## Ti₃Se₄ in P6₃/m, hexagonal
DFT (PBEsol) results
phonon contribution to the resistivity at room temperature along the best-conducting axis: 50.45 μΩ-cm
ρ_max/ρ_min over crystal directions: 1.74
resistivity due to phonon scattering at 77 K, calculated with Ziman's formula: 6.87 μΩ-cm
relative temperature coefficient of the electron-phonon resistivity, d(ln ρ)/dT, at room temperature: 0.385 % per K
Drude relaxation time at room temperature: 29.6 fs
unscreened plasma energy ħω_p calculated with the PBEsol functional: 1.68 eV

## Sc2SiSe in Cmcm, spin-orbit: if heavy
DFT (r2SCAN) results
phonon contribution to the resistivity at room temperature along the best-conducting axis: 21.30 μΩ-cm
ρ_max/ρ_min over crystal directions: 3.32
r2SCAN Ziman electron-phonon resistivity at 77 K, SOC-corrected where applicable: 3.68 μΩ-cm
d ln ρe-ph/dT at room temperature (r2SCAN, SOC-corrected where applicable): 0.387 % per K
Drude relaxation time at room temperature (r2SCAN, with any spin-orbit correction): 16.3 fs
ωp (r2SCAN + SOC correction, if any): 3.00 eV